YAsPoTe₃ (P4mm) was studied in r2SCAN+D4, where its ΔEf equals -0.63 eV/atom.
Within HSE06@PBE, NaMgAs (P4/nmm) ((001) biaxial strain, ε∥ = +2%, ε⊥ = 0) is found to have a calculated minimum direct band gap of 1.599 eV.
Within HSE06@PBE, IrPS (Pmn2₁) is found to have a calculated minimum direct band gap of 2.600 eV.
half-Heusler MgNiSb (F4̄3m) was studied in TPSS, where its electronic density of states near the Fermi level (within about 0.4 eV) equals 0.499 states/eV per atom.